Simulation summary

## K2CdSnBi2 (P3m1, trigonal), at the lattice parameters of K2PbSnBi2
PBEsol results
lowest optical phonon frequency at Γ (imaginary shown as negative): 17.72 1/cm